Computed values

compound & symmetry & functional & result \\
\hline
Ba₂BeSi₃ & P6̄m2 & r2SCAN & cell volume 148.4 Å³; number of atoms in the cell 6 \\
SrLaInTe₃ & Imm2 & HSE06 & cell volume 445.2 Å³; number of atoms in the cell 12 \\
Cd₄AsSe₂I & Ama2 & r2SCAN & cell volume (32 atoms) 998.8 Å³ \\
Mg2AuZn3 & R-3m & HSE06 & cell volume (hexagonal axes, 18 atoms) 306.3 Å³; volume per atom 17.02 Å³ \\
SnPO3 & P-3 & r2SCAN+rVV10 & cell volume (Z = 2) 171.4 Å³ \\
Cr3P4 & Immm & PBEsol & cell volume (14 atoms) 166.3 Å³ \\
TiO₂ & C2/m & r2SCANh & cell volume (Z = 16) 574.1 Å³ \\
MgZnTe2 & P-4m2 & LDA & cell volume 118.9 Å³; number of formula units Z 1 \\
HfSnS₄ & P4̄m2 & PBE & cell volume (Z = 1) 132.7 Å³ \\
CuGaAl₂ & Cmcm & SevenNet-l3i5 (machine-learned potential) & cell volume 257.4 Å³; number of formula units Z 4; volume per atom 16.08 Å³ \\
RbScGeBr₃Cl₃ & P1 & r2SCAN & cell volume 304.3 Å³; number of atoms in the cell 9; volume per atom 33.81 Å³ \\
cubic SrSnO₃ & - & PBEsol & cell volume 66.73 Å³; number of formula units Z 1; volume per atom 13.35 Å³ \\